Computed values

MnCa2As2 [Ibam, orthorhombic] was studied in r2SCAN shifted to the HSE06 gap, where its theoretical onset above band gap equals 0.31 eV, its onset of direct absorption at 10 per μm equals 2.38 eV, its direct absorption at 589 nm equals 0.23 per μm and its efficiency of an ideal solar cell 0.5 μm thick by direct absorption equals 16.4 %.
AuMnAg2Cl8 [P-1, triclinic] was studied in r2SCAN+U, where its sizes of spin moments (with spin-orbit coupling, Mn) equals 3.85 μB and its net spin moment (with spin-orbit coupling) equals 4.00 μB per formula unit.